Calculated properties

Pt2In2Ga (space group Immm, orthorhombic)
functional: r2SCAN
first-neighbor distance r(Pt–Ga): 2.50 angstrom
first-neighbor distance r(Pt–In): 2.88 angstrom

Co2V3W(PO4)6 (space group P1, triclinic)
functional: r2SCAN+U
electron effective mass at 7° from the b axis: 29 m₀